First-principles data

r²SCAN run on Zn₆Nb₂Hf (R-3m, no. 166) finished: perceptual lightness L* = 77, a* (CIELAB colour) = 0.00, b* coordinate in CIELAB colour space = 4, colour coordinate C* (CIELAB) = 4
r²SCAN+rVV10 run on Sb2SeS2 (R-3m) finished: exfoliation energy = 17.9 meV Å⁻², E_exf per atom = 48 meV per atom, IE (monolayer) = 6.00 eV
r²SCAN run on Ni₆Zr₃Ge₅ (Pmmn, no. 59) finished: mean Zr Bader volume = 13.8 Å³, mean Ni Bader volume = 13.0 Å³, mean Ge Bader volume = 16.4 Å³
GAM run on GaMnGe (P4/nmm, no. 129), +0.75% shear strain between [110] and [001] finished: DOS near EF (about ±0.2 eV) = 0.559 states/eV per atom, spin polarisation in the vicinity of the Fermi level = -25.64 %, maximum local spin moment = 3.284 μB, total energy per atom referenced to zero strain = 0.168 meV per atom, tangential stress = 0.446 GPa; vs experimental value: unstrained GaMnGe (Cu2Sb type, P4/nmm): ordered moment 1.66 μB (for Mn, M(I) site)
r²SCAN+U run on Y2Co(SO4)2(TeO3)2 (P-1), at 300 K finished: frequency at 50% cumulative lattice thermal conductivity for 100 nm grains = 53 cm-1
r²SCAN run on LaSn2Ge (P4/mmm) finished: Fermi-level DOS including spin-orbit effects = 0.59 per eV per atom
HSEsol run on CuAu-I ordered GaInAs₂ (P-4m2, no. 115) (remark: without LO-TO splitting) finished: highest Γ-point phonon frequency = 253 cm-1
GGA-PBEsol run on Li2HgGeS3Se (Cm) finished: effective mass of electrons = 0.19 m_0